Computed values

Y4As2Te3 (P-43m) was studied in r2SCAN, where its unit-cell volume equals 343.2 Å³ and its number of atoms in the cell equals 9.
hexagonal Sc3Cu2Sn3 (P-62m) was studied in PET-OMat-S (machine-learned potential), where its unit-cell volume (Z = 1) equals 162.1 Å³ and its volume per atom equals 20.26 Å³.
hexagonal Ni3In (P63/mmc) was studied in r2SCAN+rVV10, where its unit-cell volume (Z = 2) equals 100.2 Å³.
Within r2SCAN, tetragonal Rb2NaNbF6 (I4/mmm) is found to have a unit-cell volume (20 atoms) of 324.0 Å³.
Within r2SCAN, orthorhombic RuCo2 (Immm) is found to have a unit-cell volume (6 atoms) of 67.19 Å³ and a volume per atom of 11.20 Å³.
Within r2SCAN+U, MnCrAsO6 (P-421m) is found to have a unit-cell volume of 169.7 Å³ and a number of atoms in the cell of 18.
Within r2SCAN+rVV10, monoclinic MgCd2PI3 (Pm) is found to have a unit-cell volume (Z = 1) of 246.1 Å³.
Within r2SCAN+rVV10, CsGaSe2-mC64 (C2/c) is found to have a unit-cell volume of 2015 Å³ and a number of formula units Z of 16.